## In5As3S3 [No. 8]
r²SCAN+rVV10 results
formation energy: -0.51 eV per atom

## MgAg14Au [Amm2]
r2SCAN meta-GGA results
formation energy: -0.05 eV per atom

## WIrNi4 [No. 216]
DFT (PBEsol) results
formation energy: -0.12 eV per atom

## CaZn2S2Te [No. 156]
PET-MAD-S 1.6+D3(BJ) (machine-learned potential) results
formation energy: -1.18 eV per atom

## Ti12Zn2AlGa [No. 202]
DFT (PBEsol) results
formation energy: -0.22 eV per atom

## ScPaTe4 [No. 10]
r²SCAN+rVV10 results
formation energy: -1.13 eV per atom

## LiSO3F [No. 12]
SevenNet-l3i5+D3(BJ) (machine-learned potential) results
formation energy: -1.87 eV per atom

## cubic antiperovskite Ca3GeO [No. 221]
r2SCAN meta-GGA results
formation energy: -1.74 eV per atom